Calculations on the scandium yttrium nitride Sc2YN3 (P-3m1) with PBEsol yield a lowest optical phonon at the zone centre (negative if imaginary) of 152.5 cm⁻¹, a mean linear thermal expansion coefficient at 300 K of 8.302 10⁻⁶/K, a thermal expansion coefficient across the c axis at 300 K of 8.527 10⁻⁶/K, a thermal expansion coefficient along the c axis at 300 K of 7.851 10⁻⁶/K, a mean Grüneisen parameter at 300 K of 1.817 and a heat capacity at constant pressure at 300 K of 119.52 J/(mol K).
Calculations on intermetallic FeNiRhGa (F-43m) with r²SCAN yield an energy above hull of 70 meV/atom, a cohesive energy of 4.75 eV/atom, a states at Fermi level of 0.98 per eV per atom, an unenhanced Sommerfeld coefficient of 9.20 mJ/(mol K²) and a density of 9.42 g/cm³.
With r²SCAN, we obtain for the scandium manganese aluminum silicide Sc3Mn3Al7Si5 (P6_3/mmc) an energy above hull of 9 meV/atom, a cohesive energy of 4.37 eV/atom, a states at Fermi level of 0.14 per eV per atom, an unenhanced Sommerfeld coefficient of 5.9 mJ/(mol K²) and a density of 3.95 g/cm³.
Calculations on the calcium silver vanadium oxide CaAgVO4 (Pnma) with r²SCAN yield a vibrational entropy (50 K) of 21.7 J/(mol K), a vibrational entropy (100 K) of 58.1 J/(mol K), a vibrational entropy (200 K) of 123.2 J/(mol K), a vibrational entropy (298 K) of 173.6 J/(mol K), a vibrational entropy (600 K) of 279.3 J/(mol K) and a vibrational entropy (1000 K) of 364.0 J/(mol K).